{"compound": "Ca4NF5", "space_group": "Immm", "method": "r²SCAN", "phonon cut-off frequency ν_max [cm-1]": 559, "maximum longitudinal phonon frequency at the Gamma point [cm-1]": 558, "first moment of the normalized phonon density of states [cm-1]": 259, "first-moment Debye temperature [K]": 496, "largest phonon DOS gap [cm-1]": 0, "zero-point energy (ZPE) [meV per atom]": 48.1}
{"compound": "amorphous Si–B–Mg–O–N (32.5 at.% Si, 5.3 at.% B, 3.3 at.% Mg, 24.1 at.% O and 34.7 at.% N)", "method": "r²SCAN+rVV10", "remark": "a learned potential made the glass", "mass density (ρ) [g/cm^3]": 2.682, "elastic modulus [GPa]": 160.075, "mean cation coordination number": 3.903, "mean bond length [Å]": 1.716, "E_form [eV atom⁻¹]": -1.715}
{"compound": "InSbCl6", "space_group": "P3", "method": "r²SCAN+rVV10", "mean Bader charge on indium atoms [e]": 1.74, "mean Bader charge on antimony atoms [e]": 1.69, "mean Bader charge on chlorine atoms [e]": -0.57}
{"compound": "L10 MnPd", "system": "+3% [001] uniaxial strain", "observed": "unstrained MnPd (CuAuI type, P4/mmm): ordered moment = 4.4 μB (for Mn, 298 K, neutron diffraction)", "method": "HSEsol", "density of electronic states g(E) within roughly 0.4 eV on either side of the Fermi level [states/eV per atom]": 0.244, "maximum zone-centre vibrational frequency of the computational cell [cm-1]": 216.6, "max. atomic spin moment m_s [μ_B]": 4.462, "E(ε) − E(0) [meV per atom]": 4.607, "uniaxial stress (tension positive) [GPa]": 3.180}
{"compound": "HfTaN", "space_group": "P4/nmm", "method": "r²SCAN+D3(BJ)+SOC", "remark": "doubtful: it includes the strain energy of another functional's geometry", "enthalpy of formation [eV atom⁻¹]": -1.27}
{"compound": "LaScZn17", "space_group": "R3m", "method": "r²SCAN", "zz component of the La electric-field-gradient tensor in its principal axis system [×10²¹ V/m²]": -0.66, "asymmetry parameter of the electric field gradient at La": 0.00, "magnitude of the La quadrupole coupling constant [MHz]": 3.30, "highest-frequency La NQR line [MHz]": 0.707, "zz component of the Sc electric-field-gradient tensor in its principal axis system [×10²¹ V/m²]": -0.53, "asymmetry parameter of the electric field gradient at Sc": 0.00}
{"compound": "pyrite-type platinum diphosphide", "method": "r²SCAN", "average linear thermal expansion coefficient at 300 K [ppm/K]": 5.2, "average linear thermal expansion coefficient between 300 and 1000 K [ppm/K]": 6.0, "coefficient of thermal expansion at 300 K in the full quasiharmonic approximation [ppm/K]": 5.3, "Grüneisen parameter γ at 300 K": 1.35, "thermal pressure slope α_V·K_T at 300 K [MPa/K]": 2.9, "relative volume increase due to zero-point motion [% of volume]": 0.42}
{"compound": "CsNa2Sc2TiSe6", "space_group": "P-3m1", "method": "r²SCAN", "remark": "the magnetic order is undecided", "magnetic moment [Bohr magnetons per atom]": 0.08}
{"compound": "Ca3In11", "space_group": "Immm", "method": "r²SCAN", "stiffness matrix element C44 [GPa]": 9.9, "stiffness matrix element C55 [GPa]": 14.7, "stiffness matrix element C66 [GPa]": 7.4}
{"compound": "indium trichloride (InCl3)", "space_group": "C2/m", "method": "HSE06+D3", "calculated direct band gap [eV]": 5.05}
{"compound": "amorphous GeSiTeSe (atomic ratio Ge:Si:Te:Se = 24:10:25:41)", "method": "r²SCAN+rVV10", "remark": "a learned potential made the glass", "⟨Z*⟩ of Ge [e]": 2.17, "⟨Z*⟩ of Se [e]": -1.44, "⟨Z*⟩ of Si [e]": 2.43, "⟨Z*⟩ of Te [e]": -0.70}
{"compound": "Mg3Pd4In4", "space_group": "Immm", "method": "r²SCAN", "average Bader volume per Mg atom [Å³]": 6.4, "average Bader volume per Pd atom [Å³]": 25.5, "average Bader volume per In atom [Å³]": 21.7}
{"compound": "CdPtSbO6", "space_group": "P-31c", "method": "r²SCAN", "density of states at the Fermi level [per eV per atom]": 0.41}
{"compound": "Mn6O5F7", "space_group": "P1", "method": "r²SCAN+U", "E above hull [meV per atom]": 45, "calculated density [g/cm^3]": 4.35}
{"compound": "ordered In0.5Ga0.5S0.5Te0.5", "space_group": "Pm", "method": "vdW-DF3-opt1", "cell volume per atom [Å3/atom]": 26.0}
{"compound": "CoFe3(PO4)4", "space_group": "Pm", "method": "r²SCAN+U shifted to the HSE06 gap", "real part of the refractive index for E ∥ b at 589 nm": 1.88, "index of refraction at 589 nm along a principal axis tilted 29° from a": 1.92, "refractive index at 589 nm at 30° to the c axis": 2.06}
{"compound": "hexagonal Cd(10-10)/hexagonal ZnO(10-10)", "method": "r²SCAN+rVV10", "shortest interatomic distance across the interface [Å]": 2.25, "interface dipole [eV]": -0.68}
{"compound": "HfGaZn", "space_group": "Imma", "method": "GGA-PBEsol", "wavenumber of the lowest-lying optical phonon at the Brillouin zone centre (negative if imaginary) [cm-1]": 83.15, "total EPC strength λ": 0.289, "conduction-electron mean free path at 300 K [nm]": 6.234}
{"compound": "ordered Cs0.25Rb0.25K0.5CdAs", "space_group": "C2/m", "method": "optB86b-vdW", "remark": "doubtful: it includes the strain energy of another functional's geometry", "formation energy referenced to the P-3m1 phases of RbKCd2As2 and CsKCd2As2 [meV per atom]": 2.674}
{"compound": "Ti4NbZn3", "space_group": "Pmmm", "method": "r²SCAN", "ρλ along the worst axis [×10⁻¹⁶ Ω m²]": 27.1}
{"compound": "Gd5Lu3O12", "space_group": "I212121", "system": "at 600 K", "method": "r²SCAN", "a-axis phonon thermal conductivity κ_ph [W/m-K]": 5.0, "b-direction phonon thermal conductivity k_ph [W/m-K]": 5.1, "κ_ph ∥ c [W/m-K]": 4.9}
{"compound": "SrH4P2O6", "space_group": "P-1", "system": "negative charge carriers (e⁻)", "method": "r²SCAN with spin–orbit coupling", "Seebeck coefficient S at T = 600 K and doping concentration 1e+18 cm⁻³ [μV/K]": -771, "Seebeck coefficient S at T = 600 K and doping concentration 1e+19 cm⁻³ [μV/K]": -572, "Seebeck coefficient S at T = 600 K and doping concentration 1e+20 cm⁻³ [μV/K]": -374, "Seebeck coefficient S at T = 600 K and doping concentration 1e+21 cm⁻³ [μV/K]": -181}
{"compound": "AgIn2AsTe2", "space_group": "I-4m2", "method": "PBE0", "cell volume per atom [Å3/atom]": 32.1}
{"compound": "ordered VNiGe0.5Si0.5", "space_group": "P4mm", "method": "HSE", "density of electronic states g(E) within roughly 0.2 eV on either side of the Fermi level [states/eV per atom]": 0.640}
{"compound": "La2O2(SeO4)", "space_group": "C2/c", "method": "r²SCAN", "Froehlich coupling parameter of the electron polaron": 2.66, "polaron binding energy E_pol (electron) [meV]": 148, "e⁻ polaron eff. mass [m₀]": 1.2, "hole–LO-phonon Fröhlich coupling α_h": 7.15, "mean polar LO phonon energy [meV]": 54}
{"compound": "NiTi(PO4)2", "space_group": "R3", "method": "r²SCAN+U", "electron effective mass m* [m₀]": 25.00}
{"compound": "Ba2B4Se13", "space_group": "P2_1/c", "system": "H(i) defect", "method": "DD-RSH-CAM", "ε(+/−) − E_v [eV]": 1.17, "E_c − ε(+/−) [eV]": 1.54}
{"compound": "rocksalt neodymium monotelluride", "method": "r²SCAN+rVV10", "remark": "without LO-TO splitting", "highest optical phonon frequency at Γ [cm-1]": 152}
{"compound": "NaLi3PtO4", "space_group": "Cm", "method": "MACE-MPA-0 (machine-learned potential)", "Voigt–Reuss–Hill shear modulus [GPa]": 22.78, "Hill Young's modulus E_H [GPa]": 59.59, "maximum zone-centre vibrational frequency of the computational cell [cm-1]": 608.6, "formation energy referenced to the I4/m phases of Li4PtO4 and Na4PtO4 [meV per atom]": 26.14, "VRH Poisson's ratio": 0.308, "polycrystalline P-wave velocity [km s⁻¹]": 4.205}
{"compound": "NaTc12Br25", "space_group": "P-1", "method": "r²SCAN+rVV10", "stiffness matrix element C44 [GPa]": 13.2, "stiffness matrix element C55 [GPa]": 6.9, "stiffness matrix element C66 [GPa]": 7.0, "stiffness matrix element C14 [GPa]": 2.3, "stiffness matrix element C15 [GPa]": -1.0, "stiffness matrix element C16 [GPa]": 1.4}
{"compound": "Cd31SnSe24S8", "space_group": "Cm", "method": "the study of doping limits (r²SCAN, against HSE06's band edges)", "p-type pinning energy relative to the VBM [eV]": -0.14, "depth of the n-type pinning level below the bottom of the conduction band [eV]": 0.03}
{"compound": "NiCu35Ge4 (001) surface", "space_group": "Pmm2", "method": "r²SCAN", "molecular H2O adsorption energy (DFT, r2SCAN) [eV]": -0.57}